Simulation summary

Y₂CoGa₄Ge₂ (space group I4/mmm) by r2SCAN => Y 4d electron count per atom (filled states) 2.3, occupied Y 4d band center relative to the Fermi level -2.76 eV, Co 3d electron count per atom (filled states) 8.0, occupied Co 3d band center relative to the Fermi level -1.88 eV, Ga 4s electron count per atom (filled states) 1.1, occupied Ga 4s band center relative to the Fermi level -6.93 eV
Cs₄RbAu₂H (space group C2/m) by r2SCAN => real permittivity ε′ at 633 nm 0.82, optical dielectric constant (imaginary part, 633 nm) 1.7
TiNbRh₂ (space group P4/mmm) by r2SCAN => first-neighbor distance r(Ti–Rh) 2.60 Å, first-neighbor distance r(Nb–Rh) 2.87 Å
Ta₁₀Ga₆C (space group P-31m), neutral O interstitial (Oᵢ), pure-element reservoirs, 34-atom supercell by HSE06 (remark: doubtful: it includes the strain energy of another functional's geometry) => defect formation enthalpy ΔHf -2.93 eV
LiLaYTaO₆ (space group Pc) by r2SCAN => ΔEf -3.40 eV atom⁻¹
Mg₂CdZn₂Te₅ (space group I-4m2), negative charge carriers (e⁻) by r2SCAN+SOC => Seebeck coefficient α for a doping density of 1e+18/cm³ at 300 K -256 uV/K, Seebeck coefficient α for a doping density of 1e+19/cm³ at 300 K -96 uV/K, Seebeck coefficient α for a doping density of 1e+20/cm³ at 300 K -25 uV/K
GdRuGe (space group Pnma) by r2SCAN => single-crystal elastic constant C44 59.0 GPa, single-crystal elastic constant C55 46.8 GPa, single-crystal elastic constant C66 69.3 GPa
Ru(0001) bonded to orthorhombic perovskite-type CaTiO₃(001) by r2SCAN+rVV10 (remark: this method failed a lab check: a work of adhesion's change between two substrates) => work of separation (WoS) 1.41 J m⁻², effective work of adhesion min(W_sep, 2γ_metal) 1.41 J m⁻², θc 124 °
Ba₂AgSb (space group Fm-3m), substitutional Te on the Sb site (Te_Sb) by HSE06 => donor level (+1/0) above Ev 0.48 eV, donor level (+1/0) below Ec 0.00 eV
amorphous Si59Sr33Ca8 oxide by r2SCAN+rVV10 (remark: a learned potential made the glass; this method failed its lab check; its conductivities tend to be low) => κAF at 100 K 0.375 W/mK, κAF at 150 K 0.479 W/mK, κAF at 200 K 0.548 W/mK, κAF at 250 K 0.596 W/mK, κAF at 400 K 0.681 W/mK, κAF at 500 K 0.712 W/mK
SrCaCuO₃ (space group C2/m) by r2SCAN => bulk/shear modulus ratio 1.79, compressional wave velocity 6.40 km/s, transverse acoustic velocity 3.62 km/s, average elastic wave velocity vm 4.03 km/s, Debye temperature θD 505 K, amorphous limit of the lattice thermal conductivity 1.3 W/mK
TaNiB3 (space group Cmcm) by r2SCAN => single-crystal elastic constant C11 483 GPa, single-crystal elastic constant C12 169 GPa, single-crystal elastic constant C13 172 GPa, single-crystal elastic constant C22 604 GPa, single-crystal elastic constant C23 132 GPa, single-crystal elastic constant C33 618 GPa
CaNi₄In₂Sn (space group R-3m) by PET-OMat-S (machine-learned potential) => G_Hill 20.11 GPa, VRH-averaged elastic modulus E 54.62 GPa, elastic tensor component C11 145.5 GPa, elastic tensor component C12 90.13 GPa, elastic tensor component C13 47.74 GPa, elastic tensor component C33 49.03 GPa
PrRhSn (space group P-62m) by r2SCAN => Sn-site Vzz -8.45 ×10²¹ V/m², tin electric field gradient (EFG) asymmetry parameter 0.79
AuIrS2 (space group R-3m), +2% uniaxial strain along [0001] by PBEsol => strain energy Es 5.643 meV/atom, stress along the uniaxial loading direction (positive for tension) 4.810 GPa
strontium yttrium niobate (Sr₂YNbO₆) (space group C2/m) by r2SCAN => single-crystal elastic constant C11 263 GPa, single-crystal elastic constant C12 71.4 GPa, single-crystal elastic constant C13 108 GPa, single-crystal elastic constant C22 248 GPa, single-crystal elastic constant C23 108 GPa, single-crystal elastic constant C33 255 GPa
Zn₂TeSe (space group Cm), substitutional Eu on the Zn site (Eu_Zn), Wyckoff position 2a at (0.75, 0, 0.22), chemical potentials most favourable to the defect by r2SCAN+rVV10 with HSE06 band edges (remark: further charges may be stable) => defect formation energy E^f for a mid-gap Fermi level 1.52 eV
Ba₂Zn₂Bi₂O (space group P6₃/mmc) by r2SCAN+SOC (remark: The undoped crystal's own electrons and holes change the coefficient by 10 μV/K or more up to 10¹⁸ per cm³ at 300 K, up to 10¹⁹ at 600 K and up to 10²⁰ at 900 K, and the second set's often at heavier doping and lower temperature too. Those values, of which some even have their sign reversed, hang on the gap, and on giving electrons and holes the same relaxation time. r2SCAN can close a real gap) => intrinsic a-axis conductivity per unit relaxation time (σa/τ) at T = 300 K 0.54 ×10¹⁸ per Ω m s, intrinsic a-axis conductivity per unit relaxation time (σa/τ) at T = 600 K 1.9 ×10¹⁸ per Ω m s, intrinsic a-axis conductivity per unit relaxation time (σa/τ) at T = 900 K 4.1 ×10¹⁸ per Ω m s
monolayer arsenene on TiSe2 by r2SCAN+rVV10 => unrelaxed work of separation W_sep 0.307 J m⁻², interlayer distance 3.14 Å, work function Φ of the contact 5.537 eV, shift of the vacuum level caused by the 2D overlayer -0.272 eV
HfNbVN₃ (space group P312) by PBEsol => N(E) within ~0.4 eV of EF 0.474 states/eV per atom, spin polarisation near the Fermi level -8.27 %, G_Hill 170.4 GPa, VRH-averaged elastic modulus E 428.1 GPa, elastic tensor component C11 448.6 GPa, elastic tensor component C12 183.4 GPa
CaSn₂S₃ (space group I4/mmm) by LDA => elastic tensor component C44 18.12 GPa, Poisson's ratio (Voigt–Reuss–Hill average) 0.276, longitudinal sound velocity vl (polycrystalline) 4.953 km/s, polycrystalline transverse sound velocity 2.753 km/s, Debye temperature from elastic constants 322.5 K
Ba₂Cu₂Te₂S (space group C2/m) by r2SCAN+rVV10 => square root of the a-axis mean-square displacement of Ba at 298 K 0.113 Å, rms displacement of Ba along the b axis at 298 K 0.105 Å, root-mean-square displacement of barium along the c axis at 298 K 0.106 Å, square root of the a-axis mean-square displacement of Cu at 298 K 0.157 Å, rms displacement of Cu along the b axis at 298 K 0.175 Å, root-mean-square displacement of copper along the c axis at 298 K 0.164 Å
Rb₃LaPu₂Se₆ (space group C2/m) by r2SCAN+rVV10 => electron effective mass along the a axis 8.4 m_e, electron effective mass along the b axis 8.7 m_e
La(H₂PO₂)₃·H₂O (space group P-1) by r2SCAN and r2SCAN+rVV10 => electronic part of the relative permittivity (εel) 2.68, ionic dielectric constant 3.26, refr. index 1.64, birefringence δ 0.034, reflectivity below the band gap 0.058, electronic contribution to the polarizability 18.6 Å³ per formula unit
monolayer MoSe2 on RuAl(110) by r2SCAN+rVV10 => unrelaxed work of separation W_sep 1.350 J m⁻², interlayer distance 2.532 Å, work function Φ of the contact 4.888 eV, shift of the vacuum level caused by the 2D overlayer -0.319 eV
CrVO4-type indium phosphate, negative charge carriers (e⁻) by HSE06+SOC => Seebeck coefficient α for a doping density of 1e+18/cm³ at 300 K -369 uV/K, Seebeck coefficient α for a doping density of 1e+19/cm³ at 300 K -182 uV/K, Seebeck coefficient α for a doping density of 1e+20/cm³ at 300 K -54 uV/K
SrAg2Si2 (space group I4/mmm) by r2SCAN+SOC (remark: The undoped crystal's own electrons and holes change the coefficient by 10 μV/K or more up to 10²⁰ per cm³ at 300 K, up to 10²¹ at 600 K and up to 10²¹ at 900 K, and the second set's often at heavier doping and lower temperature too. Those values hang on the overlap, and on giving electrons and holes the same relaxation time. r2SCAN can close a real gap) => intrinsic a-axis conductivity per unit relaxation time (σa/τ) at T = 300 K 510 ×10¹⁸ per Ω m s, intrinsic a-axis conductivity per unit relaxation time (σa/τ) at T = 600 K 510 ×10¹⁸ per Ω m s, intrinsic a-axis conductivity per unit relaxation time (σa/τ) at T = 900 K 500 ×10¹⁸ per Ω m s, intrinsic electrical conductivity in the c direction divided by the relaxation time at 300 K 730 ×10¹⁸ per Ω m s, intrinsic electrical conductivity in the c direction divided by the relaxation time at 600 K 730 ×10¹⁸ per Ω m s, intrinsic electrical conductivity in the c direction divided by the relaxation time at 900 K 730 ×10¹⁸ per Ω m s
ScFe₄B₄ (space group P2₁/m) by r2SCAN => plasma frequency 2.25 eV, Fermi velocity vF (rms) 1.91 ×10⁵ m/s, electrical resistivity times electron MFP 20.8 ×10⁻¹⁶ Ω m², lowest free-carrier plasma energy 1.85 eV, maximum plasma frequency 2.55 eV, ρλ product along the best axis 16.3 ×10⁻¹⁶ Ω m²
CaLaAgTe₃ (space group P2₁/m), Ca-on-Ag antisite (Ca_Ag) by HSE06 => donor level (+1/0) above Ev 1.23 eV, donor level (+1/0) below Ec 0.03 eV
TlPbYBr₆ (space group P-31c) by r2SCAN+rVV10 => ΔEf -1.49 eV atom⁻¹
indium monosulfide (InS) (space group R3m), H interstitial (Hᵢ), growth conditions giving the lowest defect formation energy by r2SCAN+rVV10 with HSE06 band edges => defect formation energy E^f for a mid-gap Fermi level 1.44 eV
RhS2 (space group Pa-3) by r2SCAN => ΔEf -0.48 eV atom⁻¹